Calculated properties

Task: estimate the LDA result for monoclinic MgPb4SnSe5S (Pm, No. 6).
Answer: unit-cell volume (12 atoms) 313.3 Å³

Task: estimate the r²SCAN result for tetragonal Nb2WCrC2 (P4mm, No. 99).
Answer: unit-cell volume 73.73 Å³ and number of formula units Z 1

Q: What does HSE06 give for monoclinic TlAg(SeO4)2 (C2/m, No. 12)?
A: The unit-cell volume (24 atoms) is 382.3 Å³.

Task: estimate the r2SCAN+U+rVV10 result for Ti2SnO4 (C2/m).
Answer: unit-cell volume 361.8 Å³, number of formula units Z 4 and volume per atom 12.92 Å³

Task: estimate the optB88-vdW result for monoclinic Ba2SiSe5 (Cm, No. 8).
Answer: unit-cell volume (16 atoms) 503.5 Å³ and volume per atom 31.47 Å³

Q: What does r²SCAN give for wurtzite beryllium telluride (P63mc, No. 186)?
A: The unit-cell volume is 90.81 Å³ and the number of formula units Z is 2.

Q: What does HSE06+D3 give for orthorhombic elemental nitrogen (Cmcm, No. 63)?
A: The unit-cell volume is 170.2 Å³ and the number of atoms in the cell is 8.

Task: estimate the r2SCAN+SOC result for tetragonal MgSc2Hf (P4/mmm, No. 123).
Answer: unit-cell volume (Z = 1) 93.54 Å³